Computed values

TiV2O4 in Ama2 by r2SCAN+U => net moment per magnetic atom from an unconstrained noncollinear calculation 0.00 μ_B
Fe₃GaN₄ in #121 by r2SCAN => net moment per magnetic atom from an unconstrained noncollinear calculation 0.00 μ_B